First-principles data

Q: What does r2SCAN give for the Mössbauer hyperfine parameters of 119Sn in MgCoRhSn (space group F-43m, cubic)?
A: The isomeric shift of Sn referred to CaSnO<sub>3</sub> or SnO<sub>2</sub> is 1.23 mm/s, the quadrupole splitting (QS) at the Sn site is 0.07 mm/s, the V<sub>zz</sub> at the Sn nucleus is -0.80 ×10²¹ V/m² and the EFG asymmetry (Sn) is 0.69.

Q: What does r2SCAN+rVV10 give for the Mössbauer hyperfine parameters of 119Sn in Rb<sub>3</sub>USn<sub>2</sub>S<sub>6</sub> (space group C2/m, monoclinic)?
A: The isomeric shift of Sn referred to CaSnO<sub>3</sub> or SnO<sub>2</sub> is 3.88 mm/s, the quadrupole splitting (QS) at the Sn site is 0.06 mm/s, the V<sub>zz</sub> at the Sn nucleus is -0.65 ×10²¹ V/m² and the EFG asymmetry (Sn) is 0.71.

Q: What does r2SCAN give for the 119Sn Mössbauer spectrum of LiHfCoSn (space group F-43m)?
A: The isomeric shift of Sn referred to CaSnO<sub>3</sub> or SnO<sub>2</sub> is 1.30 mm/s and the quadrupole splitting (QS) at the Sn site is 0.00 mm/s.

Q: What does r2SCAN give for the Mössbauer hyperfine parameters of 119Sn in La<sub>2</sub>Ag<sub>2</sub>SnSi (space group P3m1, trigonal)?
A: The isomeric shift of Sn referred to CaSnO<sub>3</sub> or SnO<sub>2</sub> is 1.77 mm/s, the quadrupole splitting (QS) at the Sn site is -0.06 mm/s, the V<sub>zz</sub> at the Sn nucleus is 0.67 ×10²¹ V/m² and the EFG asymmetry (Sn) is 0.00.

Task: estimate the r2SCAN result for the Mössbauer hyperfine parameters of 119Sn in IrCuSn<sub>4</sub> (space group I4<sub>1</sub>/amd, tetragonal).
Answer: isomeric shift of Sn referred to CaSnO<sub>3</sub> or SnO<sub>2</sub> 2.03 mm/s, quadrupole splitting (QS) at the Sn site 0.58 mm/s, V<sub>zz</sub> at the Sn nucleus -6.34 ×10²¹ V/m² and EFG asymmetry (Sn) 0.82

Task: estimate the r2SCAN result for the Mössbauer hyperfine parameters of 119Sn in HoRhSn (space group P-62m, hexagonal).
Answer: isomeric shift of Sn referred to CaSnO<sub>3</sub> or SnO<sub>2</sub> 1.69 mm/s, quadrupole splitting (QS) at the Sn site 0.77 mm/s, V<sub>zz</sub> at the Sn nucleus -8.68 ×10²¹ V/m² and EFG asymmetry (Sn) 0.69

Task: estimate the r2SCAN result for the 119Sn Mössbauer spectrum of NiAs-type CuSn (space group P63/mmc).
Answer: isomeric shift of Sn referred to CaSnO<sub>3</sub> or SnO<sub>2</sub> 2.10 mm/s, quadrupole splitting (QS) at the Sn site -0.59 mm/s, V<sub>zz</sub> at the Sn nucleus 7.11 ×10²¹ V/m² and EFG asymmetry (Sn) 0.00

Task: estimate the r2SCAN result for the Mössbauer hyperfine parameters of 119Sn in ScCo<sub>4</sub>Sn<sub>2</sub>Ge<sub>4</sub> (space group I-42m, tetragonal).
Answer: isomeric shift of Sn referred to CaSnO<sub>3</sub> or SnO<sub>2</sub> 1.83 mm/s, quadrupole splitting (QS) at the Sn site -2.31 mm/s, V<sub>zz</sub> at the Sn nucleus 27.6 ×10²¹ V/m² and EFG asymmetry (Sn) 0.28

Task: estimate the r2SCAN+rVV10 result for the 119Sn Mössbauer spectrum of SnSe (space group R3m).
Answer: isomeric shift of Sn referred to CaSnO<sub>3</sub> or SnO<sub>2</sub> 3.65 mm/s, quadrupole splitting (QS) at the Sn site 0.06 mm/s, V<sub>zz</sub> at the Sn nucleus -0.72 ×10²¹ V/m² and EFG asymmetry (Sn) 0.00

Q: What does r2SCAN give for the Mössbauer hyperfine parameters of 119Sn in Al<sub>2</sub>SnO<sub>5</sub> (space group Cmcm, orthorhombic)?
A: The isomeric shift of Sn referred to CaSnO<sub>3</sub> or SnO<sub>2</sub> is 0.10 mm/s, the quadrupole splitting (QS) at the Sn site is -0.30 mm/s, the V<sub>zz</sub> at the Sn nucleus is 3.46 ×10²¹ V/m² and the EFG asymmetry (Sn) is 0.60.